DFT results

[r²SCAN with HSE06 band edges] W2B on an AlN(000-1) substrate (remark: this method failed its lab check): electron Schottky barrier = 2.13 eV, hole Schottky barrier = 3.48 eV
[r²SCAN+rVV10 with HSE06 band edges] Bi(0001)/MoO3(100) (remark: this method failed a lab check: a barrier's change between two metals on one substrate): electron Schottky barrier = 0.291 eV, hole Schottky barrier = 2.91 eV
[r²SCAN with HSE06 band edges] W2B on a ZnO(0001) substrate (remark: this method failed its lab check): electron Schottky barrier = -0.94 eV, hole Schottky barrier = 3.44 eV
[r²SCAN+rVV10 with HSE06 band edges] YMg(110)/InAs(110) (remark: this method failed a lab check: a barrier's change between two metals on one substrate): electron Schottky barrier = -0.58 eV, hole Schottky barrier = 0.87 eV
[r²SCAN+rVV10 with HSE06 band edges] ZrRh3(110)/Sr2B2O5(001) (remark: this method failed a lab check: a barrier's change between two metals on one substrate): electron Schottky barrier = 1.78 eV, hole Schottky barrier = 4.39 eV
[r²SCAN+rVV10 with HSE06 band edges] Fm-3m HfN(100) on P-4m2 HgCdTe2(001) [zincblende (100)] (remark: this method failed a lab check: a barrier's change between two metals on one substrate): electron Schottky barrier = -0.30 eV, hole Schottky barrier = 0.73 eV
[r²SCAN+rVV10 with HSE06 band edges] LaPt2(111)/BaSe(100) (remark: this method failed a lab check: a barrier's change between two metals on one substrate): electron Schottky barrier = 0.193 eV, hole Schottky barrier = 2.47 eV
[r²SCAN with HSE06 band edges] Bi on a diamond(111) substrate (remark: this method failed its lab check): electron Schottky barrier = 4.09 eV, hole Schottky barrier = 1.21 eV